DFT results

BaSr4CaO6 (Pmmm) by a calculation of effective masses (r²SCAN on HSE06's structure, without spin-orbit coupling) → lowest hole effective mass in any crystal direction 0.31 m₀, energy separation between the highest and second-highest valence bands at the VBM k-point 0.36 eV, minimum energy separation to the next conduction band for states near the CBM 0.06 eV, smallest energy separation to the next band among states near the valence band maximum 0.27 eV